PBEsol gives Ta4GaSe4S4 [F-43m, #216] a unit cell volume of 1069 Å³ and a number of formula units Z of 4.

r²SCAN+rVV10 predicts that LiMnAs [P4/nmm, #129] has a unit cell volume (6 atoms) of 102.6 Å³.

rev-vdW-DF2 gives CoAuSb4 [C2/m] a unit cell volume of 274.4 Å³, a number of atoms in the cell of 12 and a volume per atom of 22.86 Å³.

r2SCAN predicts that NaGaOSe [Pmc21, #26] has a unit cell volume (8 atoms) of 159.9 Å³.

HSE06 predicts that Zn2TiO4 [Imma, #74] has a unit cell volume (Z = 4) of 303.2 Å³ and a volume per atom of 10.83 Å³.

PBE gives B19 TiPd [Pmma, #51] a unit cell volume of 63.00 Å³ and a number of formula units Z of 2.

PBEsol predicts that Li2Na2STe [P4mm, #99] has a unit cell volume of 134.1 Å³ and a number of formula units Z of 1.

r2SCAN predicts that La2MoMnSi2C [Cm, #8] has a unit cell volume of 276.2 Å³, a number of atoms in the cell of 14 and a volume per atom of 19.73 Å³.